RhAl3S6 (R-3) was studied in r²SCAN+SOC, where its cell volume V (hexagonal axes) equals 526.0 Å³, its number of atoms in the cell equals 30 and its volume per atom equals 17.53 Å³.
Ni$_2$MoO$_6$ (#162) was studied in r²SCAN+U, where its unit-cell volume equals 87.03 Å³, its number of formula units Z equals 1 and its volume per atom equals 9.670 Å³.
cubic MgZrF$_6$ was studied in HSE06, where its cell volume equals 509.4 Å³ and its number of formula units Z equals 4.
YAl$_2$CNO (#166) was studied in HISS, where its unit cell volume (hexagonal axes, Z = 6) equals 433.5 Å³ and its volume per atom equals 12.04 Å³.
Within HSE06, Ba2CoAuN (P4/mmm) is found to have a unit cell volume of 116.5 Å³ and a number of atoms in the cell of 5.
RhGeO4 (Cmmm) was studied in LDA, where its unit cell volume (Z = 2) equals 117.5 Å³.
FeB-type TiSi (Pnma) was studied in r²SCAN, where its volume of the conventional unit cell (Z = 4) equals 117.9 Å³ and its volume per atom equals 14.74 Å³.
BaCuAgSnGe (#44) was studied in HSEsol, where its cell volume (Z = 2) equals 227.9 Å³ and its volume per atom equals 22.79 Å³.
Within r²SCAN, LiCuSb (#186) is found to have a unit-cell volume of 108.4 Å³ and a number of formula units Z of 2.
Within r²SCAN, MgPdZnIn (#47) is found to have a unit cell volume of 68.48 Å³, a number of atoms in the cell of 4 and a volume per atom of 17.12 Å³.
Within HSE06, TiNiSi (P63mc) is found to have a volume of the unit cell (6 atoms) of 78.90 Å³.
Within HSE06, Ce$_3$GaN (#221) (remark: doubtful) is found to have a volume of the unit cell of 123.9 Å³ and a number of atoms in the cell of 5.
Sr3Ag2AuBi3 (P63/mmc) was studied in r²SCAN, where its unit cell volume (Z = 2) equals 542.9 Å³.
Within r²SCAN+rVV10, C$_{32}$H$_{30}$Fe$_2$N$_4$O$_2$ (#2) is found to have a cell volume V (70 atoms) of 609.7 Å³.
Within r²SCAN, NaAlSeCl$_2$ (#46) is found to have a conventional cell volume (20 atoms) of 530.6 Å³.
LaRu$_2$Ga$_3$ (#191) was studied in optB88-vdW, where its conventional cell volume (Z = 1) equals 111.1 Å³.
Within PBEsol, EuSn$_3$ (#123) is found to have a conventional cell volume of 102.6 Å³, a number of atoms in the cell of 4 and a volume per atom of 25.64 Å³.
Ba2Al7Sn (P-4m2) was studied in r²SCAN, where its unit-cell volume (Z = 1) equals 245.6 Å³.
Within r²SCAN, Au3Cu3Sn5Sb (P3m1) is found to have a conventional cell volume (Z = 1) of 251.0 Å³.
Cd$_2$HgSe$_3$ (#115) was studied in r²SCAN, where its conventional cell volume equals 348.9 Å³, its number of atoms in the cell equals 12 and its volume per atom equals 29.08 Å³.
Within MACE-MPA-0+D3(BJ) (machine-learned potential), SiGeS$_4$ (#88) is found to have a conventional cell volume of 510.1 Å³, a number of formula units Z of 4 and a volume per atom of 21.25 Å³.
Within HSE06, CoSnCl$_5$F (#1) is found to have a cell volume (Z = 1) of 176.6 Å³.
GeSi$_3$C$_3$Sn (#156) was studied in PBEsol, where its conventional cell volume (Z = 1) equals 111.4 Å³.
Zr$_5$H$_8$ (#87) was studied in r²SCAN, where its unit cell volume (Z = 2) equals 272.2 Å³.
Within r²SCAN, Na$_2$ZnNiO$_4$ (#13) is found to have a cell volume of 160.5 Å³, a number of formula units Z of 2 and a volume per atom of 10.03 Å³.
Within PBEsol, Ba$_4$MgCd (#123) is found to have a unit cell volume of 269.7 Å³ and a number of formula units Z of 1.
Within PET-OMAD-S (machine-learned potential), tetragonal scheelite BiVO4 (I41/a) is found to have a volume of the conventional unit cell of 301.8 Å³ and a number of formula units Z of 4.
Within PET-OMat-S (machine-learned potential), TiPt$_2$CoGe$_2$ (#187) is found to have a unit cell volume (Z = 1) of 89.01 Å³.
Pb4ZnS4Te (I4/m) was studied in r²SCAN, where its unit cell volume (Z = 2) equals 526.7 Å³.
Sc$_2$Se$_3$ (#148) was studied in r²SCAN+D3(BJ), where its cell volume V (hexagonal axes, 30 atoms) equals 724.4 Å³ and its volume per atom equals 24.15 Å³.
Within PBE, TaV$_2$MoS$_6$ (#146) (remark: doubtful) is found to have a unit cell volume (hexagonal axes, 30 atoms) of 521.3 Å³.
CuSbF$_6$ (#148) was studied in r²SCAN, where its unit cell volume (hexagonal axes, 24 atoms) equals 356.6 Å³.